At the r²SCAN level, V<sub>2</sub>CrPt<sub>9</sub> (P4/mmm, tetragonal) (remark: metallic, and in good metals electrons carry most of the heat) shows a ratio of bulk modulus to shear modulus of 2.27, a longitudinal acoustic velocity of 4.71 km s⁻¹, a transverse sound velocity of 2.48 km s⁻¹, an average acoustic velocity of 2.78 km s⁻¹, a Debye temperature θ<sub>D</sub> of 337 K and a minimum lattice thermal conductivity of 0.89 W m⁻¹ K⁻¹.
At the r2SCAN+rVV10 level, C6H14Cl4N4 (Pnnm) shows a ratio of bulk modulus to shear modulus of 2.74, a longitudinal acoustic velocity of 4.77 km s⁻¹, a transverse sound velocity of 2.36 km s⁻¹, an average acoustic velocity of 2.65 km s⁻¹, a Debye temperature θ<sub>D</sub> of 367 K and a minimum lattice thermal conductivity of 1.1 W m⁻¹ K⁻¹.
At the r2SCAN+U level, Ca<sub>2</sub>AlWO<sub>6</sub> (P2<sub>1</sub>/c, monoclinic) shows a ratio of bulk modulus to shear modulus of 2.06, a longitudinal acoustic velocity of 7.29 km s⁻¹, a transverse sound velocity of 3.96 km s⁻¹, an average acoustic velocity of 4.41 km s⁻¹, a Debye temperature θ<sub>D</sub> of 591 K and a minimum lattice thermal conductivity of 1.7 W m⁻¹ K⁻¹.
At the r²SCAN level, MnTi<sub>5</sub>Se<sub>10</sub> (P-1, triclinic) shows a ratio of bulk modulus to shear modulus of 1.39, a longitudinal acoustic velocity of 4.07 km s⁻¹, a transverse sound velocity of 2.47 km s⁻¹, an average acoustic velocity of 2.73 km s⁻¹, a Debye temperature θ<sub>D</sub> of 291 K and a minimum lattice thermal conductivity of 0.64 W m⁻¹ K⁻¹.
According to r²SCAN, Ag<sub>7</sub>ScF<sub>12</sub> (R-3, rhombohedral) (remark: metallic, and in good metals electrons carry most of the heat) has a ratio of bulk modulus to shear modulus of 5.40, a longitudinal acoustic velocity of 3.54 km s⁻¹, a transverse sound velocity of 1.36 km s⁻¹, an average acoustic velocity of 1.55 km s⁻¹, a Debye temperature θ<sub>D</sub> of 188 K and a minimum lattice thermal conductivity of 0.58 W m⁻¹ K⁻¹.
At the r²SCAN level, SrLaIn<sub>4</sub> (Imm2, orthorhombic) (remark: metallic, and in good metals electrons carry most of the heat) shows a ratio of bulk modulus to shear modulus of 2.01, a longitudinal acoustic velocity of 3.50 km s⁻¹, a transverse sound velocity of 1.91 km s⁻¹, an average acoustic velocity of 2.13 km s⁻¹, a Debye temperature θ<sub>D</sub> of 206 K and a minimum lattice thermal conductivity of 0.43 W m⁻¹ K⁻¹.
According to r²SCAN, YPt9Al2 (P4/mmm) (remark: metallic, and in good metals electrons carry most of the heat) has a ratio of bulk modulus to shear modulus of 2.74, a longitudinal acoustic velocity of 4.42 km s⁻¹, a transverse sound velocity of 2.19 km s⁻¹, an average acoustic velocity of 2.46 km s⁻¹, a Debye temperature θ<sub>D</sub> of 293 K and a minimum lattice thermal conductivity of 0.79 W m⁻¹ K⁻¹.
According to r²SCAN, Y<sub>2</sub>PdZn<sub>3</sub>Ga<sub>4</sub> (P-4m2, tetragonal) (remark: metallic, and in good metals electrons carry most of the heat) has a ratio of bulk modulus to shear modulus of 2.39, a longitudinal acoustic velocity of 4.55 km s⁻¹, a transverse sound velocity of 2.36 km s⁻¹, an average acoustic velocity of 2.64 km s⁻¹, a Debye temperature θ<sub>D</sub> of 300 K and a minimum lattice thermal conductivity of 0.75 W m⁻¹ K⁻¹.
According to r²SCAN, Y<sub>4</sub>MnS<sub>7</sub> (Cm, monoclinic) has a ratio of bulk modulus to shear modulus of 2.08, a longitudinal acoustic velocity of 5.64 km s⁻¹, a transverse sound velocity of 3.05 km s⁻¹, an average acoustic velocity of 3.41 km s⁻¹, a Debye temperature θ<sub>D</sub> of 362 K and a minimum lattice thermal conductivity of 0.83 W m⁻¹ K⁻¹.
According to r²SCAN, ordered Sr<sub>3</sub>Mg<sub>0.5</sub>Zn<sub>0.5</sub> (I4/mmm, tetragonal) (remark: metallic, and in good metals electrons carry most of the heat) has a ratio of bulk modulus to shear modulus of 1.58, a longitudinal acoustic velocity of 3.17 km s⁻¹, a transverse sound velocity of 1.86 km s⁻¹, an average acoustic velocity of 2.06 km s⁻¹, a Debye temperature θ<sub>D</sub> of 173 K and a minimum lattice thermal conductivity of 0.31 W m⁻¹ K⁻¹.
According to r2SCAN+rVV10, BiMgAuTe3 (P21/m) (remark: metallic, and in good metals electrons carry most of the heat) has a ratio of bulk modulus to shear modulus of 2.40, a longitudinal acoustic velocity of 2.66 km s⁻¹, a transverse sound velocity of 1.37 km s⁻¹, an average acoustic velocity of 1.54 km s⁻¹, a Debye temperature θ<sub>D</sub> of 148 K and a minimum lattice thermal conductivity of 0.32 W m⁻¹ K⁻¹.
According to r²SCAN, Sc<sub>4</sub>CuAgAu<sub>2</sub> (R-3m, rhombohedral) (remark: metallic, and in good metals electrons carry most of the heat) has a ratio of bulk modulus to shear modulus of 2.55, a longitudinal acoustic velocity of 4.42 km s⁻¹, a transverse sound velocity of 2.24 km s⁻¹, an average acoustic velocity of 2.51 km s⁻¹, a Debye temperature θ<sub>D</sub> of 281 K and a minimum lattice thermal conductivity of 0.70 W m⁻¹ K⁻¹.